Task: estimate the PBEsol + SOC result for LaIr3B2 in P6/mmm.
Answer: phonon energy below which half of the resistivity at 77 K lies 7.8 meV